Computed values

CuAl5S8 in F-43m, temperature: 300
functional: r2SCAN
lattice thermal conductivity along c at 300 K by the Boltzmann equation in r2SCAN: 7.90 W/(m K)

(101) Nb2P5 surface in Pnma, terminated by a half layer of P, with Nb beneath
functional: r2SCAN
work function: 4.60 eV

ScInSe3 in Cmc21
functional: r²SCAN and r²SCAN+rVV10
static dielectric constant: 18.5

Mg4CuAu in I422
functional: r2SCAN
shear modulus: 24.5 GPa
Young's modulus: 65.3 GPa
Poisson ratio: 0.33
density: 5.25 g/cm³
hydrostatic bulk modulus: 65.5 GPa
universal anisotropy index: 3.0

Mn2ZrF8 in I-4
functional: r²SCAN+U
elastic constant (C11): 117 GPa
elastic constant (C12): 70.0 GPa
elastic constant (C13): 68.3 GPa
elastic constant (C33): 166 GPa
elastic constant (C44): 36.2 GPa
elastic constant (C66): 55.0 GPa

MgGaRhO4 in Imma
functional: r2SCAN
bulk over shear modulus: 2.40
longitudinal sound speed: 7.24 km/s
transverse sound speed: 3.75 km/s
mean sound speed: 4.20 km/s
Debye temperature: 572 K
minimum lattice thermal conductivity: 1.7 W/(m K)

AuIn2SnBi in P3m1, under biaxial strain of -1.5% in the (0001) plane
functional: SCAN+rVV10
density of states within about 0.2 eV of the Fermi level: 0.478 states/eV per atom
energy relative to the unstrained cell: 2.720 meV/atom
mean in-plane stress, positive in tension: -0.806 GPa

a-TiO2–ZrO2–Ta2O5 (54.1 mol% TiO2, 37.8 mol% ZrO2, 8.1 mol% Ta2O5)
functional: r²SCAN+rVV10
remark: a learned potential made the glass
density: 5.30 g/cm³

(100) Mg13Al14 surface in Im-3m, Al-terminated, with 4 Al beneath
functional: r2SCAN
tensile surface stress averaged over directions: 0.7 N/m

largely disordered Al on amorphous HfO2 with 7 O/nm² between them
functional: r²SCAN with HSE06 band edges
remark: a learned potential made the glass; doubtful
hole barrier: 4.508 eV

Lu3Ir3Ga8 in Immm
functional: r2SCAN
reflectance (450 nm): 48 %
reflectance (550 nm): 51 %
reflectance (633 nm): 49 %
reflectance (650 nm): 48 %

ScAgSn in F-43m
functional: r2SCAN
states at the Fermi level: 0.12 per eV per atom

InGa2 in Cmmm
functional: r2SCAN
colour CIELAB (L*): 96
colour CIELAB (a*): 0.00
colour CIELAB (b*): 0.00
colour CIELAB (C*): 0.00

BaSrNbWO6 in F-43m
functional: r²SCAN+U
electrons per atom (filled shells, O 2p): 5.0
band centre from the valence band top (filled shells, O 2p): -4.93 eV

Cu2MnSiTe4 in I-42m
functional: r²SCAN+rVV10
vibrational free energy (50 K): 26 meV/atom
vibrational free energy (100 K): 20 meV/atom
vibrational free energy (200 K): -4 meV/atom
vibrational free energy (298 K): -39 meV/atom
vibrational free energy (600 K): -190 meV/atom
vibrational free energy (1000 K): -450 meV/atom

SiO2 in P6322
functional: r²SCAN shifted to the HSE06 gap
refractive index at long wavelengths: 1.43
electronic permittivity: 2.05
refractive index at 589 nm: 1.44
birefringence at long wavelengths: 0.002
birefringence at 589 nm: 0.002
Abbe number: 90
lab value: SiO2 (quartz, P3121): refractive index 1.544 (optical frequencies), size of the birefringence 0.009 (amethyst quartz); SiO2 (α-quartz, P3121): electronic permittivity 2.4

CaAg2Ga3 in P6/mmm
functional: r2SCAN
reflectance (450 nm): 60 %
reflectance (550 nm): 51 %
reflectance (633 nm): 65 %
reflectance (650 nm): 68 %

gallium arsenide (GaAs), (O_As + Ga_As) complex
functional: r2SCAN
transition level above valence band (+1/0): 0.09 eV
transition level above valence band (0/-1): 0.30 eV

C14H32I4P2Se2 in P-1
functional: r²SCAN+rVV10
electron effective mass: 10.00 m_e

MgAl2SiO6 in R-3
functional: SCAN+rVV10
volume: 8.8 Å³/atom

BaScCo4P4 in P4/mmm
functional: r²SCAN + SOC
orbital moments (spins along c, Sc): 0.003 μB

CaAgCu2F8 in I-4
functional: r²SCAN+U
other spins edge below the valence band top: 0.10 eV
other spins edge above the conduction band bottom: 1.78 eV

NiMn3O8 in R-3m
functional: r²SCAN+U+rVV10
remark: the magnetic order is undecided
largest atomic moment: 2.68 μB
magnetisation: 0.85 T
lead of parallel spins over the best other order: 0.0 meV per magnetic atom

YbPtSi in Pnma
functional: r2SCAN
colour CIELAB (L*): 74
colour CIELAB (a*): -2
colour CIELAB (b*): 5
colour CIELAB (C*): 5

CaTi(PO4)2 in C2/m, holes
functional: HSE06 + SOC
Seebeck coefficient at 600 K (doping 1e+18 per cm³): 780 μV/K
Seebeck coefficient at 600 K (doping 1e+19 per cm³): 581 μV/K
Seebeck coefficient at 600 K (doping 1e+20 per cm³): 383 μV/K
Seebeck coefficient at 600 K (doping 1e+21 per cm³): 184 μV/K

Y6Ag5Al in Cmmm
functional: r2SCAN
mean Bader charge (Y): 1.57 e
mean Bader charge (Ag): -1.58 e
mean Bader charge (Al): -1.49 e

magnesium metastannate (MgSnO3) in R3c
functional: rSCAN
volume: 11.0 Å³/atom

Na2CuSb in Cmcm, temperature: 600, bands: hse06, carriers: holes, doping: 19
functional: strained cells' levels (r²SCAN, without spin-orbit coupling)
holes' deformation potential: 1.5 eV

K4U3O8(AsO4)2 in P2_1/c
functional: r2SCAN
energy above hull: 0.0 meV/atom
cohesive energy: 5.43 eV/atom
density: 5.07 g/cm³
formation energy with spin-orbit coupling: -2.608 eV/atom

Sc6In2O in Fm-3m, Ag as a dilute alloying solute
functional: r2SCAN
remark: it replaces In
heat of solution at saturation: 0.43 eV
change of volume: -3.9 Å³ per solute atom

aluminum monoselenide (AlSe) in R-3m
functional: rev-vdW-DF2
volume: 25.2 Å³/atom

VNiGe in P-6m2
functional: BEEF-vdW
remark: doubtful: it includes the strain energy of another functional's geometry
energy relative to the Pnma structure: 67.81 meV/atom